Ag2ScInO4 (silver scandium indium oxide) [No. 164], conduction-band electrons; HSE06+SOC; maximum power factor per unit relaxation time (PF/τ) at 300 K: 2.6 ×10¹⁰ W/(m K² s); maximum power factor per unit relaxation time (PF/τ) at 600 K: 6.9 ×10¹⁰ W/(m K² s); maximum power factor per unit relaxation time (PF/τ) at 900 K: 11 ×10¹⁰ W/(m K² s)
alpha-alumina [No. 167], Zr_Al–Zr_Al pair; DFT-HSE06; total magnetic moment in charge state +2: 0 μ_B; total magnetic moment in charge state +1: 1 μ_B; total magnetic moment in charge state -1: 1 μ_B; total magnetic moment in charge state -2: 0 μ_B
Sc3BiSeTe5 [No. 8], -2% biaxial strain parallel to (100); vdW-DF2; energy difference ΔE with respect to the unstrained lattice: 6.567 meV/atom; avg. in-plane stress (+ = tension): -1.536 GPa
SrBiSbO6 [No. 163]; DFT-r2SCAN; phonon free energy Fph(50 K): 64 meV/atom; phonon free energy Fph(100 K): 62 meV/atom; phonon free energy Fph(200 K): 51 meV/atom; phonon free energy Fph(298 K): 33 meV/atom; phonon free energy Fph(600 K): -60 meV/atom; phonon free energy Fph(1000 K): -238 meV/atom